Task: estimate the DFT (LDA) result for Ge2InSbSe5 [R3m, rhombohedral].
Answer: unit-cell volume (hexagonal axes, Z = 3) 638.2 Å³ and volume per atom 23.64 Å³